Calculated properties

Crystal; Space group; Case; Functional; Remark; Result; experiment
Lu2S3; R-3c; -; r2SCAN; -; static dielectric constant 14.9; -
Rb3W2Cl9 (rubidium tungsten chloride); P6_3/mmc; 300 K; r2SCAN+U+rVV10; -; "cubic forces at classical thermal displacements percent of harmonic 21; four phonon percent of heat carrying phonons scattering 21; tunnelling percent of conductivity 32"; -
V2O3(OH)2; C2/m; -; r2SCAN+U+rVV10; -; "mean Bader charge (V) 2.24 e; mean Bader charge (O) -1.16 e; mean Bader charge (H) 0.66 e"; -
AgSiF5; C2/c; -; r2SCAN; -; "mean phonon frequency (Ag) 81 cm-1; mean phonon frequency (Si) 547 cm-1; mean phonon frequency (F) 360 cm-1"; -
hafnium(II) chloride; P2_1/m; -; HSE06; -; computed band gap 1.32 eV; -
tetragonal zircon BiVO4; I41/amd; -; r2SCAN; -; bulk modulus 125 GPa; BiVO4 (C2/c): bulk modulus = 150 GPa
Y6Co2Ru; Immm; -; r2SCAN; -; "mean Bader charge (Y) 1.10 e; mean Bader charge (Co) -1.88 e; mean Bader charge (Ru) -2.82 e"; -
C14H14N2O3; P-1; -; r2SCAN+rVV10; -; "mean Bader charge (C) 0.35 e; mean Bader charge (H) 0.09 e; mean Bader charge (O) -1.20 e; mean Bader charge (N) -1.30 e"; -
CaTi2O4 (calcium titanium oxide); Cmcm; Ag at the Ca position (Ag_Ca), 1 in every 6 substituted; GFN1-xTB (tight binding); -; density of states within about 0.4 eV of the Fermi level 0.898 states/eV per atom; -
KTlS2 (potassium thallium sulfide); P-6m2; -; PBEsol on HSE06 bands + spin-orbit coupling; -; "electron mobility at 300 K (mean over directions) 54.55 cm²/(V s); electron mobility at 300 K (in the basal plane) 52.88 cm²/(V s); electron mobility at 300 K (along c) 57.88 cm²/(V s)"; -
Y2BiPuO8 (yttrium bismuth plutonium oxide); Cmmm; -; r2SCAN+U; -; "nearest neighbours (Pu–O) 2.02 Å; nearest neighbours (Bi–O) 2.06 Å; nearest neighbours (Y–O) 2.21 Å"; -
Ca5Al2Sb6 (calcium aluminum antimonide); Pbam; -; r2SCAN+rVV10; -; "energy above hull 0.0 meV/atom; cohesive energy 3.66 eV/atom; density 4.35 g/cm³; formation energy with spin-orbit coupling -0.947 eV/atom"; density = 4.31 g/cm³ (theoretical density from unit cell)
Ti6CuP2; P-62m; -; r2SCAN; -; "reflectance (450 nm) 51 %; reflectance (550 nm) 53 %; reflectance (633 nm) 56 %; reflectance (650 nm) 56 %"; -
C7H3IN4; P2_1; P = 1.5 GPa; HSE06+BSE; -; "binding energy of the lowest direct exciton 0.823 eV; energy of the lowest bright exciton 2.621 eV; refractive index at 589 nm with excitons 2.264"; -
MgCd2Se3; Imm2; -; r2SCAN; signs depend on the cell's orientation; "second-harmonic coefficient (d31) -17.5 pm/V; second-harmonic coefficient (d32) 17.3 pm/V; second-harmonic coefficient (d33) 0.02 pm/V"; -
Cd2ZnSSe2; P3m1; -; HSE06; -; computed smallest direct gap 1.760 eV; -
lacunar spinel GaV4Se8; F-43m; -; r2SCAN; -; "bulk over shear modulus 1.61; longitudinal sound speed 4.70 km/s; transverse sound speed 2.74 km/s; mean sound speed 3.04 km/s; Debye temperature 331 K; minimum lattice thermal conductivity 0.76 W/(m K)"; -
Sc2AuS (scandium gold sulfide); Cmcm; -; r2SCAN; -; "states at the Fermi level per eV per atom of its element (Sc 3d) 0.78; states at the Fermi level per eV per atom of its element (Au 5d) 0.068; states at the Fermi level per eV per atom of its element (S 3p) 0.042"; -
MgZn7Se8 (magnesium zinc selenide); F-43m; -; r2SCAN; -; r2SCAN gap without the coupling 1.95 eV; -
NaAg2(HF2)F2; Fmm2; -; r2SCAN; -; "energy above hull 70 meV/atom; cohesive energy 3.29 eV/atom; density 4.60 g/cm³"; -
CsAgCl3 (cesium silver chloride); I4/mmm; -; r2SCAN+rVV10; -; "reflectance (450 nm) 3 %; reflectance (550 nm) 14 %; reflectance (633 nm) 30 %; reflectance (650 nm) 35 %"; -
In0.0625Ga0.9375As0.6875Sb0.3125/In0.5Ga0.5As on InP(001); -; -; HSE06 + spin-orbit coupling; -; "electron barrier from the first layer into the second -0.273 eV; hole barrier from the first layer into the second 0.319 eV; computed first layer's gap 0.605 eV; computed second layer's gap 0.652 eV"; -
Mg-Ag-Ga compound MgAgGa4; P2/m; -; r2SCAN; -; "nearest neighbours (Ag–Ga) 2.81 Å; nearest neighbours (Ga–Ga) 2.84 Å; nearest neighbours (Mg–Ga) 2.93 Å"; -
Sc-Ti-In compound ScTiIn2; P4/mmm; -; r2SCAN; -; "log moment slope with log volume 0.58; hydrostatic bulk modulus 81.7 GPa"; -